DFT results

Al3P2As (Pmm2, #25)
functional: PET-OMat-S+D3(BJ) (machine-learned potential)
volume of the unit cell: 252.5 Å³
number of formula units Z: 2
volume per atom: 21.05 Å³

K2PuO2F4 (C2/m, #12)
functional: r²SCAN
unit cell volume: 291.6 Å³
number of formula units Z: 2

ZrHfAg (P4/nmm, #129)
functional: HISS+SOC
unit-cell volume: 128.5 Å³
number of atoms in the cell: 6

MgIn2SiO6 (R-3)
functional: PBEsol
unit cell volume (hexagonal axes, 30 atoms): 307.5 Å³
volume per atom: 10.25 Å³

EuAg5 (P6/mmm, #191)
functional: MACE-MPA-0 (machine-learned potential)
cell volume (Z = 1): 133.4 Å³

ZnAs2Te (R3m)
functional: rev-vdW-DF2
volume of the conventional unit cell (hexagonal axes): 305.6 Å³
number of formula units Z: 3

Pb3Zn2Te5 (I-4m2, #119)
functional: r²SCAN
volume of the conventional unit cell (20 atoms): 776.4 Å³

hcp Ta (P6_3/mmc, #194)
functional: vdW-DF-C09
cell volume: 36.35 Å³
number of atoms in the cell: 2

Sn2BiNbO6 (Pmm2, #25)
functional: PBEsol
cell volume (Z = 1): 162.9 Å³
volume per atom: 16.29 Å³

Ta7NbC2N2 (Pm, #6)
functional: r²SCAN
unit cell volume: 163.5 Å³
number of formula units Z: 1

TaCu2 (I4/mmm, #139)
functional: EAM (force field)
conventional cell volume (6 atoms): 81.02 Å³
volume per atom: 13.50 Å³

Hf2ZrTiO8 (Pmm2, #25)
functional: MACE-MPA-0 (machine-learned potential)
unit-cell volume (12 atoms): 244.1 Å³

CrS2 (P-3m1, #164)
functional: rev-vdW-DF2
remark: doubtful: the cells may be in different spin or electronic states, so their differences needn't come from the stated change
volume of the conventional unit cell (3 atoms): 50.25 Å³

Mn2Cu2BeP2 (Cmcm)
functional: r²SCAN+rVV10
unit-cell volume: 342.2 Å³
number of atoms in the cell: 28

RhInBi (F-43m, #216)
functional: PBEsol
cell volume (12 atoms): 268.9 Å³

MnRhAl2 (P4/mmm, #123)
functional: r²SCAN
unit cell volume (Z = 1): 54.16 Å³

Mg4Se3S (R3m, #160)
functional: r²SCAN+rVV10
volume of the conventional unit cell (hexagonal axes): 470.2 Å³
number of formula units Z: 3
volume per atom: 19.59 Å³

In4N2PAs (R3m, #160)
functional: r²SCAN
cell volume V (hexagonal axes, Z = 3): 502.3 Å³

Ca4ZrN4 (P-1, #2)
functional: HSE06
cell volume: 304.7 Å³
number of formula units Z: 2

WC-type MoN
functional: MACE-MPA-0 (machine-learned potential)
cell volume (Z = 1): 19.84 Å³

BaCrSe3 (Pm-3m, #221)
functional: r²SCAN
remark: not the ground state
unit cell volume: 126.2 Å³
number of atoms in the cell: 5

Cu15Zn4In (P4/mmm)
functional: r²SCAN
cell volume: 245.8 Å³
number of atoms in the cell: 20

Sr2MnPtO6 (I4/m, #87)
functional: r²SCAN+U
volume of the unit cell: 236.8 Å³
number of formula units Z: 2

Hf3SiC (Cmcm)
functional: r²SCAN+rVV10
conventional cell volume (Z = 4): 325.6 Å³

LaYbSe2S (Cmc2_1, #36)
functional: HSE06
conventional cell volume (Z = 4): 513.9 Å³

Ba2SbSnAs (P2_1/m, #11)
functional: r²SCAN
cell volume V: 391.9 Å³
number of atoms in the cell: 10

BaAl2O4 (Ama2, #40)
functional: r²SCAN
unit cell volume: 415.8 Å³
number of atoms in the cell: 28

SrO (P6_3/mmc, #194)
functional: r²SCAN
unit cell volume (8 atoms): 136.5 Å³
volume per atom: 17.06 Å³

CsAgTiO3 (C2/c, #15)
functional: r²SCAN
cell volume (24 atoms): 452.6 Å³

Zr3Pt3Ge2C (I-4m2)
functional: PBEsol0
cell volume V (Z = 2): 323.6 Å³

beta-quartz GeO2 (P6222)
functional: PBEsol
conventional cell volume (9 atoms): 147.8 Å³

SrAu2Cu (R-3m)
functional: PET-OMat-S (machine-learned potential)
unit cell volume (hexagonal axes): 278.0 Å³
number of atoms in the cell: 12